Calculated properties

SevenNet-0 (machine-learned potential) gives SrRh<sub>2</sub>SiAs (space group I4mm, no. 107) a volume of the unit cell of 185.8 Å³ and a number of atoms in the cell of 10.